According to DFT-r2SCAN, hexagonal Ti4ZnInO2 (P-6m2) (-2.4% biaxial strain in the (10-10) plane) has a frequency of the lowest Γ-point optical mode (negative values denote imaginary frequencies) of 78.63 cm^-1.
According to PET-OMat-S+D3(BJ) (machine-learned potential), tetragonal lithium orthoniobate (Li3NbO4) (I4/mmm) (-1.5% biaxial strain in the (110) plane) has a ΔE vs. the undeformed cell of 2.971 meV per atom and a direction-averaged in-plane stress σ_ip (positive for tension) of -3.602 GPa.